DFT results

We ran CHGNet 0.3.0 (machine-learned potential) on SmRuGe (samarium ruthenium germanide) (P4/nmm, tetragonal) and found that its cell volume V is 124.4 Å³, its number of atoms in the cell is 6 and its volume per atom is 20.73 Å³.
When TaGe (tantalum germanide) (F-43m, cubic) is calculated with r2SCAN, the cell volume V is 196.5 Å³ and the number of formula units Z is 4.
When KSb5S8 (Pc) is calculated with B3LYP (remark: it relaxed far from the starting structure), the cell volume V is 1853 Å³ and the number of formula units Z is 4.
When SrPbCdO2Cl2 (Cm) is calculated with PBEsol, the cell volume V is 294.7 Å³ and the number of atoms in the cell is 14.